DFT results

r2SCAN meta-GGA predicts that the (101) face of TaAu (#123) has a work function φ of 4.77 eV.
HSE06 hybrid DFT predicts that the (110) face of MoPt3 (#47) (d_slab = 9.0 Å) has a work function φ of 5.40 eV.